- Hf2TiC3 (P-3m1, trigonal), neutral hafnium vacancy (V_Hf), 24-atom cell, from the pure elements: PET-OMAD-S (machine-learned potential) formation energy 9.39 eV
- LaYAl2O6 (R32, rhombohedral), neutral lanthanum vacancy (V_La), 40-atom cell, from the pure elements: r2SCAN (remark: doubtful: it includes the strain energy of another functional's geometry) formation energy 14.06 eV
- SrTiSi2 (Pmc2_1, orthorhombic), neutral strontium vacancy (V_Sr), 32-atom cell, from the pure elements: PBEsol formation energy 2.35 eV
- YSc2InN4 (R-3m, rhombohedral), neutral indium vacancy (V_In), 32-atom cell, from the pure elements: PBEsol (remark: doubtful) formation energy 5.08 eV
- Sn3SiGe4 (P3m1, trigonal), neutral germanium vacancy (V_Ge) (site 2 of 4), 32-atom cell, from the pure elements: r²SCAN+rVV10 (remark: doubtful: it includes the strain energy of another functional's geometry) formation energy 2.07 eV
- WMo3S6Se2 (Cm), neutral Mo vacancy (site 1 of 3), 24-atom cell, from the pure elements: SevenNet-0 (machine-learned potential) (remark: doubtful: it includes the strain energy of another functional's geometry) formation energy 4.80 eV
- Ga6PAs2Sb3 (Pm, monoclinic), neutral gallium vacancy (V_Ga) (site 2 of 6), 24-atom cell, from the pure elements: PET-OMat-S (machine-learned potential) formation energy 1.98 eV
- Ca3PI3 (Pm-3m, cubic), neutral iodine vacancy (V_I), 28-atom cell, from the pure elements: WC (remark: doubtful: it includes the strain energy of another functional's geometry) formation energy 3.59 eV
- Ga2AlN2P (P3m1, trigonal), neutral oxygen interstitial (O_i), 36-atom cell, from the pure elements: PBE+D3(BJ) (remark: doubtful: it includes the strain energy of another functional's geometry) formation energy -1.24 eV
- In2Mn2O7 (Fd-3m, cubic), neutral oxygen vacancy (V_O) (2-fold site), 44-atom cell, from the pure elements: revTPSS (remark: doubtful: it includes the strain energy of another functional's geometry) formation energy 2.83 eV
- GaAl3N4 (R-3m, rhombohedral), neutral nitrogen vacancy (V_N) (next to 6 Al), 32-atom cell, from the pure elements: MACE-MPA-0 (machine-learned potential) formation energy 5.11 eV
- ZrNbW2N4 (Pmm2, orthorhombic), neutral nitrogen vacancy (V_N) (next to 2 Nb, 3 W and 1 Zr), 32-atom cell, from the pure elements: PET-OMat-S (machine-learned potential) formation energy 1.16 eV